First-principles data

At the HSE06, on r2SCAN+rVV10's cells level, PtO (space group P4_2/mmc) shows a HSE06 Eg(ε∥ = +1%) − Eg(ε∥ = 0) of 36.6 meV.